With HSE06 + SOC, we obtain for electrons in chalcopyrite CuGaTe2 (I-42d) a highest power factor over relaxation time (300 K) of 13 ×10¹⁰ W/(m K² s), a highest power factor over relaxation time (600 K) of 42 ×10¹⁰ W/(m K² s) and a highest power factor over relaxation time (900 K) of 70 ×10¹⁰ W/(m K² s). Calculations on Na3TaS4 (Fdd2) with r2SCAN yield an energy above hull of 0.0 meV/atom, a cohesive energy of 4.23 eV/atom, a density of 3.29 g/cm³ and a formation energy with spin-orbit coupling of -1.354 eV/atom. With r2SCAN, we obtain for Ir5CoFe6 (Immm, orthorhombic) a magnetisation of 1.94 T and a spin polarisation at Fermi level of -78 %. Calculations on MoHfSi2N5 (R3m, rhombohedral) with r2SCAN yield a density of 6.88 g/cm³, an energy above competing phases of 219 meV/atom, a cohesive energy of 6.10 eV/atom and a states at Fermi level of 0.21 per eV per atom. With r2SCAN+rVV10, we obtain for Tl3IF2 (P21/m) a distance to the next valence band of 0.00 eV. Calculations on UNiSrSe3 (Cmcm, orthorhombic) with r2SCAN yield an electrons per atom (filled shells, Ni 3d) of 8.9, a band centre from the valence band top (filled shells, Ni 3d) of -1.32 eV, an electrons per atom (filled shells, U 6d) of 2.5, an electrons per atom (filled shells, U 5f) of 3.0, a band centre from the valence band top (filled shells, U 5f) of -0.82 eV and an electrons per atom (filled shells, Se 4p) of 4.7. With HSE06, we obtain for In4PSb3 (R3m) a calculated band gap of 0.0 eV. With r2SCAN+rVV10, we obtain for AgSn2Te3 (Immm) a volume of 29 Å³ per atom. With r2SCAN with HSE06 band edges, we obtain for a B vacancy in rhombohedral B4C (R-3m, rhombohedral) (Wyckoff site 18h, x = 0.17, y = 0.83, z = 0.14, growth conditions giving the lowest defect formation energy) a formation energy with Fermi level in mid gap of 4.41 eV. With r2SCAN, we obtain for Bi2Co2Hf5 (Cmce, orthorhombic) a volume of 21 Å³ per atom. Calculations on MgGe(BO3)2 (R-3) with HSE06 yield a net moment of 0.0 μB per atom. With r2SCAN+D3(BJ), we obtain for TiPt2S2Se4 (P-3m1) (+1% biaxial strain in the (0001) plane) a density of states within about 0.2 eV of the Fermi level of 0.279 states/eV per atom, an energy relative to the unstrained cell of 2.026 meV/atom and a mean in-plane stress, positive in tension of 1.586 GPa. With r2SCAN, we obtain for PtRh5Mn6 (Immm, orthorhombic) a nearest neighbours (Mn–Rh) of 2.62 Å and a nearest neighbours (Mn–Pt) of 2.65 Å. Calculations on HfSr7N6 (Pbcn, orthorhombic) with r2SCAN yield a mean electron mass of 0.41 electron masses. With r2SCAN, we obtain for PdNiLa2Ge4 (Amm2, orthorhombic) a shear modulus of 47.3 GPa, a Young's modulus of 122 GPa, a Poisson ratio of 0.29, a density of 7.53 g/cm³, a hydrostatic bulk modulus of 97.8 GPa and a universal anisotropy index of 0.21. Calculations on AuTa4 (Fmmm, orthorhombic) (-3% (010) biaxial strain) with EAM (force field) (remark: doubtful: it relaxed to a cell whose proportions differ from the given one's by over 8%) yield an energy relative to the unstrained cell of 28.79 meV/atom and a mean in-plane stress, positive in tension of -8.889 GPa.